Q: What does DFT-PBEsol give for Zr3Pd (space group Pm-3n)?
A: The electronic density of states near the Fermi level (within about 0.2 eV) is 1.227 states/eV per atom, the arithmetic mean of the Voigt and Reuss shear moduli is 29.32 GPa, the modulus of elasticity (Hill average) is 81.61 GPa, the elastic stiffness c11 is 207.1 GPa, the elastic stiffness c12 is 84.41 GPa and the elastic stiffness c44 is 17.00 GPa.

Q: What does r²SCAN+U+rVV10 give for RbHg2MnCl8 (space group P-1, triclinic)?
A: The hull distance is 45 meV atom⁻¹, the calculated density is 4.40 g/cm³ and the E_form (SOC) is -1.168 eV atom⁻¹.

Task: estimate the r²SCAN+U result for a (110) slab of Ni3Mo2O8(TeO3) (space group C2/m, monoclinic) (O termination above Ni, O (out of MoO2), MoO (out of MoO2), O and O, from the bulk band edges).
Answer: surface electron affinity 3.7 eV

Task: estimate the r²SCAN+rVV10 result for AuInTe2 (space group P42/mbc).
Answer: atomic volume 30 Å3/atom

Task: estimate the r²SCAN+rVV10 with HSE06 band edges result for Bi on the La site in LaBi3Se6 (space group P21/m, monoclinic) (in the growth that favours it most) (remark: further charges may be stable).
Answer: energy of formation for net charge 0 with the electron chemical potential at the VBM 0.17 eV

Q: What does DFT-r2SCAN give for SrZrPt2 (space group P4/mmm, tetragonal)?
A: The Im ε_inter at ħω = 3 eV is 8.5 and the Im ε_inter at ħω = 5 eV is 11.

Task: estimate the rVV10 result for Sc2SSe2 (space group R-3m, rhombohedral).
Answer: lowest q = 0 optical phonon frequency ν_opt (minus sign if imaginary) 63.39 1/cm

Task: estimate the DFT-HSE06 result for CoGaAl2O6 (space group Pc).
Answer: calculated minimum direct band gap 4.00 eV and bandgap calculated with spin–orbit coupling (SOC) 3.95 eV